Calculated properties

4H-SiC/a-Ti0.7Hf0.3O2 interface; r²SCAN with hybrid band edges (remark: a learned potential made the glass); valence band offset (VBO, barrier for holes): 2.00 eV